Computed values

Compound & Symmetry & Functional & Unit cell volume (Z = 1) [Å³] \\
\hline
C$_{5}$Si$_{3}$ & No. 6 & r2SCAN & 73.68 \\